Calculated properties

Q: What does DFT-r2SCAN give for Cu₂MgSc₃ (P4/mmm, #123)?
A: The unit cell volume (6 atoms) is 115.0 Å³ and the volume per atom is 19.17 Å³.

Q: What does r2SCAN+rVV10 give for SnGaAgS₄ (I4̄, #82)?
A: The unit cell volume (Z = 2) is 324.5 Å³.

Task: estimate the r2SCAN+rVV10 result for Sn₁₉Ga₄Rb₄ (P4̄3n, #218).
Answer: unit cell volume 1734 Å³ and number of atoms in the cell 54

Task: estimate the DFT-r2SCAN result for cubic BAs (F4̄3m, #216).
Answer: unit cell volume 109.5 Å³ and number of atoms in the cell 8

Q: What does DFT-HSE06 give for CuTa₂CS₂ (P3m1, #156)?
A: The unit cell volume is 87.56 Å³ and the number of atoms in the cell is 6.

Q: What does DFT (LDA) give for SnBr₂ (P3̄m1, #164)?
A: The unit cell volume is 94.14 Å³ and the number of atoms in the cell is 3.

Task: estimate the DFT (LDA) result for WTaGe (P4/nmm, #129).
Answer: unit cell volume (6 atoms) 95.67 Å³

Task: estimate the MACE-MPA-0 (machine-learned potential) result for Ni₂Nb (Cmcm, #63).
Answer: unit cell volume 160.4 Å³ and number of atoms in the cell 12

Q: What does MACE-MPA-0 (machine-learned potential) give for ZnGeO₃ (C2/c, #15)?
A: The unit cell volume (40 atoms) is 498.4 Å³ and the volume per atom is 12.46 Å³.

Q: What does DFT-PBEsol give for Sn₂NiSrGe (I4mm, #107)?
A: The unit cell volume is 220.9 Å³, the number of formula units Z is 2 and the volume per atom is 22.09 Å³.

Q: What does MACE-MPA-0 (machine-learned potential) give for PbMn₂BaGe (Cmcm, #63) (remark: not the ground state)?
A: The unit cell volume is 493.5 Å³, the number of atoms in the cell is 20 and the volume per atom is 24.68 Å³.

Task: estimate the r2SCAN-L result for AlGa₂Zr₆ (P6̄2m, #189).
Answer: unit cell volume (Z = 1) 187.8 Å³ and volume per atom 20.86 Å³

Task: estimate the DFT-PBEsol result for Al₅Rh₆Mn (Cmmm, #65).
Answer: unit cell volume (24 atoms) 316.4 Å³ and volume per atom 13.18 Å³

Task: estimate the r2SCAN+rVV10 result for CoHgCs₂Cl₆ (I4/mmm, #139).
Answer: unit cell volume 541.8 Å³ and number of atoms in the cell 20

Task: estimate the r2SCAN+rVV10 result for SnHgLi₂Te₄ (I4̄2m, #121).
Answer: unit cell volume 516.0 Å³ and number of atoms in the cell 16

Task: estimate the DFT-HSE06 result for AgZn2InPo4 (I-42m).
Answer: unit cell volume (Z = 2) 554.1 Å³

Q: What does DFT-PBEsol give for AlZn₃La₁₂ (P4/mmm, #123)?
A: The unit cell volume (16 atoms) is 458.1 Å³ and the volume per atom is 28.63 Å³.

Q: What does CHGNet 0.3.0+D3(BJ) (machine-learned potential) give for C (Fd-3m)?
A: The unit cell volume is 44.85 Å³, the number of atoms in the cell is 8 and the volume per atom is 5.606 Å³.

Q: What does r2SCAN+rVV10 give for CsTlPb2Cl6 (Amm2)?
A: The unit cell volume is 674.6 Å³ and the number of formula units Z is 2.

Q: What does PET-OMAD-S (machine-learned potential) give for BiBa (P6̄m2, #187)?
A: The unit cell volume is 175.3 Å³, the number of formula units Z is 2 and the volume per atom is 43.82 Å³.

Q: What does PBE+D3 give for Bi₂Sb₂S₃TeSe₂ (Pm, #6)?
A: The unit cell volume is 552.2 Å³, the number of formula units Z is 2 and the volume per atom is 27.61 Å³.

Q: What does DFT-PBEsol give for MoTaZr₂C₄ (R3m, #160)?
A: The unit cell volume (hexagonal axes, 24 atoms) is 277.0 Å³.

Q: What does optB88-vdW give for monoclinic CuF₂?
A: The unit cell volume is 71.10 Å³ and the number of formula units Z is 2.

Task: estimate the DFT-HSE06 result for HgCu₂Ce₂ (Cmmm, #65).
Answer: unit cell volume (Z = 2) 234.8 Å³ and volume per atom 23.48 Å³

Task: estimate the DFT-HSE06 result for PbBaSe₂ (P6₃/mmc, #194).
Answer: unit cell volume 261.8 Å³ and number of atoms in the cell 8

Q: What does vdW-DF-cx give for RuSi2 (Fm-3m)?
A: The unit cell volume (12 atoms) is 183.7 Å³.

Q: What does DFT-PBEsol give for anti-CdI2-type Ta₂C?
A: The unit cell volume is 40.92 Å³ and the number of formula units Z is 1.

Task: estimate the MACE-MPA-0+D3(BJ) (machine-learned potential) result for HAlO2 (Cmc21).
Answer: unit cell volume 128.1 Å³ and number of formula units Z 4

Q: What does DFT-PBEsol give for InSbS2 (C2/m)?
A: The unit cell volume is 414.8 Å³, the number of formula units Z is 4 and the volume per atom is 25.93 Å³.

Task: estimate the DFT-PBEsol result for Pd₄Na₇As (P3m1, #156).
Answer: unit cell volume (12 atoms) 293.4 Å³ and volume per atom 24.45 Å³

Task: estimate the DFT-r2SCAN result for Pt₃RuNi₄ (C2/m, #12).
Answer: unit cell volume 207.7 Å³ and number of formula units Z 2

Task: estimate the DFT-PBEsol result for TiO2(B) (C2/m).
Answer: unit cell volume (Z = 8) 284.3 Å³